DFT results

Electrons in Rb2SrP2O7 in C2/c was studied in HSE06+SOC, where its Seebeck coefficient at 300 K and a carrier concentration of 1e+18 cm⁻³ equals -398 μV/K, its Seebeck coefficient at 300 K and a carrier concentration of 1e+19 cm⁻³ equals -208 μV/K and its Seebeck coefficient at 300 K and a carrier concentration of 1e+20 cm⁻³ equals -68 μV/K.

Positive charge carriers (holes) in Cd2 P1 Sb3 Sn2 in C2 was studied in HSE06+SOC, where its Seebeck coefficient at 300 K and a carrier concentration of 1e+18 cm⁻³ equals 359 μV/K, its Seebeck coefficient at 300 K and a carrier concentration of 1e+19 cm⁻³ equals 190 μV/K, its Seebeck coefficient at 300 K and a carrier concentration of 1e+20 cm⁻³ equals 80 μV/K and its Seebeck coefficient at 300 K and a carrier concentration of 1e+21 cm⁻³ equals 28 μV/K.

N-type carriers in O9 Pb3 Ti2 Zr1 in Pmm2 was studied in r2SCAN+SOC, where its Seebeck coefficient at 300 K and a carrier concentration of 1e+18 cm⁻³ equals -633 μV/K, its Seebeck coefficient at 300 K and a carrier concentration of 1e+19 cm⁻³ equals -435 μV/K, its Seebeck coefficient at 300 K and a carrier concentration of 1e+20 cm⁻³ equals -238 μV/K and its Seebeck coefficient at 300 K and a carrier concentration of 1e+21 cm⁻³ equals -55 μV/K.

Electrons in TiNb(PO4)3 in R3c was studied in r2SCAN+SOC (remark: The electrons are so heavy that they may hop rather than move in bands, which the calculation assumes), where its Seebeck coefficient at 300 K and a carrier concentration of 1e+18 cm⁻³ equals -741 μV/K, its Seebeck coefficient at 300 K and a carrier concentration of 1e+19 cm⁻³ equals -543 μV/K, its Seebeck coefficient at 300 K and a carrier concentration of 1e+20 cm⁻³ equals -345 μV/K and its Seebeck coefficient at 300 K and a carrier concentration of 1e+21 cm⁻³ equals -152 μV/K.

Within r2SCAN+SOC, positive charge carriers (holes) in Al1 F1 O4 Sr3 in I4/mcm is found to have a Seebeck coefficient at 300 K and a carrier concentration of 1e+18 cm⁻³ of 685 μV/K, a Seebeck coefficient at 300 K and a carrier concentration of 1e+19 cm⁻³ of 488 μV/K, a Seebeck coefficient at 300 K and a carrier concentration of 1e+20 cm⁻³ of 293 μV/K and a Seebeck coefficient at 300 K and a carrier concentration of 1e+21 cm⁻³ of 121 μV/K.

Within HSE06+SOC, positive charge carriers (holes) in monoclinic Rb2KYF6 (remark: The holes are so heavy that they may hop rather than move in bands, which the calculation assumes) is found to have a Seebeck coefficient at 300 K and a carrier concentration of 1e+18 cm⁻³ of 837 μV/K, a Seebeck coefficient at 300 K and a carrier concentration of 1e+19 cm⁻³ of 639 μV/K, a Seebeck coefficient at 300 K and a carrier concentration of 1e+20 cm⁻³ of 440 μV/K and a Seebeck coefficient at 300 K and a carrier concentration of 1e+21 cm⁻³ of 242 μV/K.

Holes in RbSmS2 in R-3m was studied in HSE06, where its Seebeck coefficient at 300 K and a carrier concentration of 1e+18 cm⁻³ equals 564 μV/K, its Seebeck coefficient at 300 K and a carrier concentration of 1e+19 cm⁻³ equals 368 μV/K, its Seebeck coefficient at 300 K and a carrier concentration of 1e+20 cm⁻³ equals 182 μV/K and its Seebeck coefficient at 300 K and a carrier concentration of 1e+21 cm⁻³ equals 46 μV/K.

Within HSE06+SOC, holes in Y6UO12 in R-3 (remark: The holes are so heavy that they may hop rather than move in bands, which the calculation assumes) is found to have a Seebeck coefficient at 300 K and a carrier concentration of 1e+18 cm⁻³ of 788 μV/K, a Seebeck coefficient at 300 K and a carrier concentration of 1e+19 cm⁻³ of 590 μV/K, a Seebeck coefficient at 300 K and a carrier concentration of 1e+20 cm⁻³ of 391 μV/K and a Seebeck coefficient at 300 K and a carrier concentration of 1e+21 cm⁻³ of 192 μV/K.

Positive charge carriers (holes) in F6 Na1 Rb2 Rh1 in Fm-3m was studied in HSE06+SOC (remark: The holes are so heavy that they may hop rather than move in bands, which the calculation assumes), where its Seebeck coefficient at 300 K and a carrier concentration of 1e+18 cm⁻³ equals 811 μV/K, its Seebeck coefficient at 300 K and a carrier concentration of 1e+19 cm⁻³ equals 613 μV/K, its Seebeck coefficient at 300 K and a carrier concentration of 1e+20 cm⁻³ equals 414 μV/K and its Seebeck coefficient at 300 K and a carrier concentration of 1e+21 cm⁻³ equals 212 μV/K.

N-type carriers in triclinic niobium trisulfide was studied in HSE06+SOC, where its Seebeck coefficient at 300 K and a carrier concentration of 1e+18 cm⁻³ equals -506 μV/K, its Seebeck coefficient at 300 K and a carrier concentration of 1e+19 cm⁻³ equals -310 μV/K, its Seebeck coefficient at 300 K and a carrier concentration of 1e+20 cm⁻³ equals -135 μV/K and its Seebeck coefficient at 300 K and a carrier concentration of 1e+21 cm⁻³ equals -35 μV/K.

Holes in ZnIn3AsTe4 in P1 was studied in HSE06+SOC, where its Seebeck coefficient at 300 K and a carrier concentration of 1e+18 cm⁻³ equals 442 μV/K, its Seebeck coefficient at 300 K and a carrier concentration of 1e+19 cm⁻³ equals 255 μV/K, its Seebeck coefficient at 300 K and a carrier concentration of 1e+20 cm⁻³ equals 101 μV/K and its Seebeck coefficient at 300 K and a carrier concentration of 1e+21 cm⁻³ equals 28 μV/K.

Within r2SCAN+SOC, n-type carriers in C12H12CdCl2N2O2 in P-1 is found to have a Seebeck coefficient at 300 K and a carrier concentration of 1e+18 cm⁻³ of -612 μV/K, a Seebeck coefficient at 300 K and a carrier concentration of 1e+19 cm⁻³ of -414 μV/K, a Seebeck coefficient at 300 K and a carrier concentration of 1e+20 cm⁻³ of -223 μV/K and a Seebeck coefficient at 300 K and a carrier concentration of 1e+21 cm⁻³ of -58 μV/K.